Bi3SbSeTe5 (space group Cm, no. 8) by PET-OMat-S+D3(BJ) (machine-learned potential) -> cell volume V (Z = 2) 648.7 Å³
Sn2Ir2LiGe2 (space group R-3m, no. 166) by r2SCAN -> cell volume V (hexagonal axes, Z = 3) 362.0 Å³